Calculated properties

1. orthorhombic SiAs2 in Pbam: r²SCAN+rVV10 shifted to the HSE06 gap calculated absorption onset relative to the band gap 0.31 eV, direct absorption onset at α = 10 μm⁻¹ 2.64 eV, direct optical absorption coefficient α at λ = 589 nm 3.5 per μm, η_max of an ideal 0.5 μm thick solar cell (direct transitions only) 22.1 %
2. PrRhIn4 in #51, (011) surface: r²SCAN+rVV10 surface formation energy 1.16 J/m2
3. InSiO3 in #162, Si vacancy (VSi): HSE06 hybrid DFT (remark: further charges may be stable) (2-/3-) triple acceptor level above the valence band 1.98 eV, (2-/3-) triple acceptor level below the conduction band 2.37 eV, (3-/4-) transition level above the valence band 2.25 eV, (3-/4-) transition level below the conduction band 2.10 eV
4. Cd2Ge2Sb3P in C2: r²SCAN+rVV10 bulk modulus K 55 GPa
5. a-Ta28.57O71.43, In-on-Ta substitution (InTa): HSE06 hybrid DFT (remark: this method missed its lab check; a learned potential made the glass) standard deviation of the vertical -1 → -2 trap level above the valence band edge, taken over sites 0.14 eV, standard deviation of the vertical -3 → -2 trap level above the valence band edge, taken over sites 0.38 eV, standard deviation of the vertical -4 → -3 trap level above the valence band edge, taken over sites 0.50 eV
6. Ta4NbSe10 in #160: r²SCAN+rVV10 electron occupation of the 5d subshell per tantalum atom 3.9, electron occupation of the 4d subshell per niobium atom 4.0, Nb 4d-band center vs. E_F (occupied states) -2.94 eV, electron occupation of the 4p subshell per selenium atom 4.3, Se 4p-band center vs. E_F (occupied states) -3.14 eV
7. SrAl3 in #59: r2SCAN meta-GGA optical reflectivity R at 450 nm 65 %, optical reflectivity R at 550 nm 62 %, optical reflectivity R at 633 nm 61 %, optical reflectivity R at 650 nm 61 %
8. SnMoO4 in I41md, at 300 K: r2SCAN meta-GGA size of cubic forces relative to harmonic forces in per cent for classical thermal motion 14, four-phonon percentage of the total scattering rate of heat-carrying phonons 2, coherence contribution to lattice thermal conductivity in percent 2
9. chalcopyrite CuAlS2 in #122: HSE06 hybrid DFT lattice parameter along the a axis 5.341 Å, cell parameter along the c axis 10.48 Å, mass density 3.438 g/cc, mean nearest-neighbour (NN) spacing 2.280 Å, distance from aluminum to the closest atom in its first coordination shell 2.262 Å, maximum first-shell bond length around aluminum 2.262 Å [experiment: a = 5.323, c = 10.44 Å (chalcopyrite, 298 K), density 3.45 g/cm³]
10. PdSnBiSb in Pm: HSE06 hybrid DFT (remark: doubtful: it includes the strain energy of another functional's geometry) formation energy per atom -0.05 eV per atom
11. WFe2Ni in #123: MACE-MPA-0 (machine-learned potential) G_Hill 124.6 GPa, aggregate Young's modulus Y (VRH) 323.3 GPa, single-crystal elastic constant C11 388.0 GPa, single-crystal elastic constant C12 184.3 GPa, single-crystal elastic constant C13 219.5 GPa, single-crystal elastic constant C33 377.4 GPa
12. downeyite (SeO2): B3LYP lattice parameter along the a axis 8.837 Å, cell parameter along the c axis 5.165 Å [experiment: a = 8.353, c = 5.051 Å (tetragonal)]